DFT results

Calculations on CsInBr₂ in #38 with r²SCAN yield a magnetic moment of 0.00 μB/formula unit. Calculations on AlReO₄ in #109 with r²SCAN yield a magnetic moment of 0.00 μB/formula unit.